Task: estimate the r2SCAN result for InNi12Cr3 (space group P4/mmm).
Answer: n(In 5p) per atom summed over filled states 2.5 and occupied In 5p band center relative to the Fermi level -4.17 eV

Task: estimate the r2SCAN result for Sn3Pt4Sr2Sb (space group P-4m2).
Answer: n(Sb 5s) per atom summed over filled states 1.7, occupied Sb 5s band center relative to the Fermi level -10.02 eV, n(Sb 5p) per atom summed over filled states 3.5 and occupied Sb 5p band center relative to the Fermi level -3.90 eV

Task: estimate the r²SCAN+rVV10 result for Ba5Sb5As2 (space group C2/m).
Answer: n(As 4s) per atom summed over filled states 1.8, occupied As 4s band center relative to the Fermi level -10.84 eV, n(As 4p) per atom summed over filled states 3.8 and occupied As 4p band center relative to the Fermi level -3.14 eV

Task: estimate the r²SCAN+rVV10 result for NaGa(NH2)4 (sodium gallium amide) (space group P21/c).
Answer: n(H 1s) per atom summed over filled states 0.4 and centroid of the occupied H 1s PDOS (E_VBM = 0) -5.52 eV

Task: estimate the r²SCAN+rVV10 result for Ta2IrS6 (space group C2/m).
Answer: n(Ir 5d) per atom summed over filled states 7.6, occupied Ir 5d band center relative to the Fermi level -2.49 eV, n(Ta 5d) per atom summed over filled states 3.7, n(S 3p) per atom summed over filled states 4.4 and occupied S 3p band center relative to the Fermi level -3.28 eV

Q: What does r2SCAN give for Bi3LiO4I2 (space group Amm2)?
A: The n(I 5p) per atom summed over filled states is 5.5 and the centroid of the occupied I 5p PDOS (E_VBM = 0) is -1.47 eV.

Task: estimate the r2SCAN result for Al8YLa3 (space group R3m).
Answer: n(La 5d) per atom summed over filled states 2.4, occupied La 5d band center relative to the Fermi level -2.07 eV, n(La 4f) per atom summed over filled states 0.2, occupied La 4f band center relative to the Fermi level -1.35 eV, n(Y 4d) per atom summed over filled states 2.1 and occupied Y 4d band center relative to the Fermi level -1.85 eV

Q: What does r²SCAN+rVV10 give for Ca5GeSb2 (space group Pnma)?
A: The n(Sb 5p) per atom summed over filled states is 4.9 and the centroid of the occupied Sb 5p PDOS (E_VBM = 0) is -1.73 eV.

Q: What does r2SCAN give for BiPd2 (space group I4/mmm)?
A: The n(Pd 4d) per atom summed over filled states is 9.4, the occupied Pd 4d band center relative to the Fermi level is -2.62 eV, the n(Bi 6s) per atom summed over filled states is 1.8, the occupied Bi 6s band center relative to the Fermi level is -11.07 eV, the n(Bi 6p) per atom summed over filled states is 3.0 and the occupied Bi 6p band center relative to the Fermi level is -3.90 eV.

Q: What does r2SCAN give for La7Rh4Pt (space group Cm)?
A: The n(La 5d) per atom summed over filled states is 2.0, the occupied La 5d band center relative to the Fermi level is -2.11 eV, the n(La 4f) per atom summed over filled states is 0.2, the occupied La 4f band center relative to the Fermi level is -2.13 eV, the n(Rh 4d) per atom summed over filled states is 8.4 and the occupied Rh 4d band center relative to the Fermi level is -2.47 eV.

Task: estimate the r²SCAN+rVV10 result for TiTeS (space group P3m1).
Answer: n(Ti 3d) per atom summed over filled states 2.7, occupied Ti 3d band center relative to the Fermi level -3.11 eV, n(Te 5s) per atom summed over filled states 1.9, occupied Te 5s band center relative to the Fermi level -11.38 eV, n(Te 5p) per atom summed over filled states 4.3 and occupied Te 5p band center relative to the Fermi level -2.93 eV

Task: estimate the r2SCAN result for AgInSe2O6 (space group Pnma).
Answer: n(Se 4p) per atom summed over filled states 2.1, centroid of the occupied Se 4p PDOS (E_VBM = 0) -5.05 eV, n(O 2p) per atom summed over filled states 4.9 and centroid of the occupied O 2p PDOS (E_VBM = 0) -2.96 eV

Task: estimate the r2SCAN result for Sc2Au3 (space group I4/mmm).
Answer: n(Sc 3d) per atom summed over filled states 1.9, occupied Sc 3d band center relative to the Fermi level -2.55 eV, n(Au 5d) per atom summed over filled states 9.6 and occupied Au 5d band center relative to the Fermi level -5.04 eV

Task: estimate the r2SCAN result for SnPdPr (space group Pnma).
Answer: n(Pr 5d) per atom summed over filled states 2.1, occupied Pr 5d band center relative to the Fermi level -2.09 eV, n(Pd 4d) per atom summed over filled states 9.3, occupied Pd 4d band center relative to the Fermi level -3.07 eV, n(Sn 5s) per atom summed over filled states 1.4 and occupied Sn 5s band center relative to the Fermi level -7.51 eV

Task: estimate the r2SCAN result for Rb2BiMoO8P (space group Ibca).
Answer: n(Rb 4p) per atom summed over filled states 6.0, centroid of the occupied Rb 4p PDOS (E_VBM = 0) -8.71 eV, n(Bi 6s) per atom summed over filled states 1.9, centroid of the occupied Bi 6s PDOS (E_VBM = 0) -7.45 eV, n(Bi 6p) per atom summed over filled states 1.2 and centroid of the occupied Bi 6p PDOS (E_VBM = 0) -4.06 eV

Q: What does r²SCAN+rVV10 give for PaCaTl2Te4 (space group P2/m)?
A: The n(Tl 6s) per atom summed over filled states is 1.9, the centroid of the occupied Tl 6s PDOS (E_VBM = 0) is -5.64 eV, the n(Tl 6p) per atom summed over filled states is 1.0, the n(Pa 6d) per atom summed over filled states is 2.6, the n(Pa 5f) per atom summed over filled states is 1.8 and the centroid of the occupied Pa 5f PDOS (E_VBM = 0) is -1.30 eV.

Task: estimate the r²SCAN+U result for Li2CoMnP2O8 (space group P21/m).
Answer: n(O 2p) per atom summed over filled states 5.1 and centroid of the occupied O 2p PDOS (E_VBM = 0) -4.11 eV

Q: What does r²SCAN+U give for Mn3CoMgO8 (space group R-3m)?
A: The n(Co 3d) per atom summed over filled states is 7.2, the centroid of the occupied Co 3d PDOS (E_VBM = 0) is -2.43 eV, the n(Mn 3d) per atom summed over filled states is 4.8, the centroid of the occupied Mn 3d PDOS (E_VBM = 0) is -4.29 eV, the n(O 2p) per atom summed over filled states is 5.0 and the centroid of the occupied O 2p PDOS (E_VBM = 0) is -3.29 eV.

Task: estimate the r2SCAN result for Ba2EuB6O12 (space group R-3).
Answer: n(B 2p) per atom summed over filled states 0.9, centroid of the occupied B 2p PDOS (E_VBM = 0) -9.27 eV, n(O 2p) per atom summed over filled states 4.4 and centroid of the occupied O 2p PDOS (E_VBM = 0) -7.25 eV

Q: What does r²SCAN+U give for PuNi2O6 (space group Pnnm)?
A: The n(O 2p) per atom summed over filled states is 4.6 and the occupied O 2p band center relative to the Fermi level is -3.14 eV.

Q: What does r2SCAN give for CuRh3La6 (space group P21/m)?
A: The n(La 5d) per atom summed over filled states is 2.1, the occupied La 5d band center relative to the Fermi level is -1.92 eV, the n(La 4f) per atom summed over filled states is 0.2, the occupied La 4f band center relative to the Fermi level is -2.14 eV, the n(Rh 4d) per atom summed over filled states is 8.3 and the occupied Rh 4d band center relative to the Fermi level is -2.75 eV.

Q: What does r2SCAN give for AgCuSc2 (space group P4/mmm)?
A: The n(Sc 3d) per atom summed over filled states is 1.9, the occupied Sc 3d band center relative to the Fermi level is -1.76 eV, the n(Cu 3d) per atom summed over filled states is 9.7, the occupied Cu 3d band center relative to the Fermi level is -3.14 eV, the n(Ag 4d) per atom summed over filled states is 9.7 and the occupied Ag 4d band center relative to the Fermi level is -5.60 eV.

Q: What does r2SCAN give for K2BiF5 (potassium pentafluorobismuthate(III)) (space group Pnma)?
A: The n(F 2p) per atom summed over filled states is 5.7 and the centroid of the occupied F 2p PDOS (E_VBM = 0) is -2.38 eV.

Q: What does r2SCAN give for FeW3B4 (space group Pmm2)?
A: The n(W 5d) per atom summed over filled states is 5.0, the occupied W 5d band center relative to the Fermi level is -4.26 eV, the n(Fe 3d) per atom summed over filled states is 6.6, the occupied Fe 3d band center relative to the Fermi level is -3.35 eV, the n(B 2p) per atom summed over filled states is 2.6 and the occupied B 2p band center relative to the Fermi level is -5.98 eV.

Q: What does r2SCAN give for Y2Cr3O12 (yttrium chromate(VI)) (space group P-1)?
A: The n(Y 4d) per atom summed over filled states is 1.0, the centroid of the occupied Y 4d PDOS (E_VBM = 0) is -3.24 eV, the n(Cr 3d) per atom summed over filled states is 3.9, the centroid of the occupied Cr 3d PDOS (E_VBM = 0) is -3.96 eV, the n(O 2p) per atom summed over filled states is 4.7 and the centroid of the occupied O 2p PDOS (E_VBM = 0) is -2.38 eV.

Task: estimate the r²SCAN+rVV10 result for C16H15F6N2P (space group P-1).
Answer: n(N 2p) per atom summed over filled states 3.0, centroid of the occupied N 2p PDOS (E_VBM = 0) -6.20 eV, n(F 2p) per atom summed over filled states 5.6 and centroid of the occupied F 2p PDOS (E_VBM = 0) -4.61 eV

Q: What does r2SCAN give for CuIr5Y6 (space group Immm)?
A: The n(Y 4d) per atom summed over filled states is 2.1, the occupied Y 4d band center relative to the Fermi level is -2.76 eV, the n(Ir 5d) per atom summed over filled states is 8.1, the occupied Ir 5d band center relative to the Fermi level is -2.55 eV, the n(Cu 3d) per atom summed over filled states is 9.7 and the occupied Cu 3d band center relative to the Fermi level is -3.12 eV.

Task: estimate the r²SCAN+rVV10 result for CdDyCsTe3 (space group Cmcm).
Answer: n(Cs 5p) per atom summed over filled states 6.0, centroid of the occupied Cs 5p PDOS (E_VBM = 0) -8.54 eV, n(Dy 5d) per atom summed over filled states 1.9, n(Cd 4d) per atom summed over filled states 10, centroid of the occupied Cd 4d PDOS (E_VBM = 0) -8.56 eV and n(Te 5s) per atom summed over filled states 1.8

Task: estimate the r2SCAN result for RuInSn2 (space group Cmcm).
Answer: n(Ru 4d) per atom summed over filled states 7.6, occupied Ru 4d band center relative to the Fermi level -2.20 eV, n(In 5s) per atom summed over filled states 1.3, occupied In 5s band center relative to the Fermi level -5.17 eV, n(In 5p) per atom summed over filled states 1.7 and occupied In 5p band center relative to the Fermi level -4.10 eV

Q: What does r²SCAN+rVV10 give for C16H11ClN2O4 (space group P-1)?
A: The n(C 2p) per atom summed over filled states is 2.7, the centroid of the occupied C 2p PDOS (E_VBM = 0) is -4.64 eV, the n(H 1s) per atom summed over filled states is 0.7, the centroid of the occupied H 1s PDOS (E_VBM = 0) is -5.66 eV, the n(O 2p) per atom summed over filled states is 4.5 and the centroid of the occupied O 2p PDOS (E_VBM = 0) is -3.43 eV.

Q: What does r2SCAN give for GaV9Ge2 (space group Pmmm)?
A: The n(V 3d) per atom summed over filled states is 4.0, the occupied V 3d band center relative to the Fermi level is -1.51 eV, the n(Ga 4s) per atom summed over filled states is 1.2, the occupied Ga 4s band center relative to the Fermi level is -7.36 eV, the n(Ga 4p) per atom summed over filled states is 2.8 and the occupied Ga 4p band center relative to the Fermi level is -2.82 eV.

Task: estimate the r2SCAN result for GaAu (space group I4/mcm).
Answer: n(Au 5d) per atom summed over filled states 9.6, occupied Au 5d band center relative to the Fermi level -4.98 eV, n(Ga 4s) per atom summed over filled states 1.3, occupied Ga 4s band center relative to the Fermi level -6.55 eV, n(Ga 4p) per atom summed over filled states 2.2 and occupied Ga 4p band center relative to the Fermi level -3.90 eV